At the DFT (r2SCAN) level, Eu2Pt7 (space group P63/mmc) shows a saturation magnetic polarisation Js of 0.93 T and an electron spin polarisation at εF of 58 %.
According to DFT (r2SCAN), Co2 Ga3 (space group P-3m1, No. 164) has a saturation magnetic polarisation Js of 0.23 T and an electron spin polarisation at εF of -43 %.
At the r2SCAN+rVV10 level, As2 Cs2 K1 Mn1 (space group Ibam, No. 72) shows a saturation magnetic polarisation Js of 0.23 T and an electron spin polarisation at εF of 100 %.
According to DFT (r2SCAN), Eu1 H2 K3 O10 Si3 (space group Pnma, No. 62) has a saturation magnetic polarisation Js of 0.26 T.